First-principles data

Y3BiO2S4 [Cm, No. 8] by LDA => volume of the unit cell 378.4 Å³, number of atoms in the cell 20
CaRuPb2O6 [P21/c, No. 14] by PBEsol (remark: doubtful) => volume of the unit cell (20 atoms) 268.6 Å³
CaZn4Al8 [I4/mmm, No. 139] by PBE => volume of the unit cell 452.9 Å³, number of atoms in the cell 26
Ag2AsSe3 [Imm2, No. 44] by r2SCAN+rVV10 => volume of the unit cell 302.0 Å³, number of atoms in the cell 12
CaCd4O5 [P-6m2, No. 187] by r2SCAN => volume of the unit cell (20 atoms) 310.0 Å³
Pu4SO3F4 [I-42m, No. 121] by SevenNet-l3i5 (machine-learned potential) => volume of the unit cell 390.0 Å³, number of formula units Z 2, volume per atom 16.25 Å³
(NS2)8(AsF6)7(PF6) [C2/m, No. 12] by rev-vdW-DF2 => volume of the unit cell 2531 Å³, number of formula units Z 2
ZrPdAg [P63/mmc, No. 194] by EAM (force field) => volume of the unit cell (6 atoms) 112.1 Å³, volume per atom 18.69 Å³
face-centered cubic platinum by r2SCAN+rVV10 => volume of the unit cell (4 atoms) 60.89 Å³
RbCd4P3 [C2/m, No. 12] by PBE => volume of the unit cell (16 atoms) 416.2 Å³
La4IrTeS2 [P2/m, No. 10] by r2SCAN+rVV10 => volume of the unit cell (8 atoms) 224.7 Å³
PaNiAs [P-6m2, No. 187] by r2SCAN => volume of the unit cell (Z = 1) 54.03 Å³, volume per atom 18.01 Å³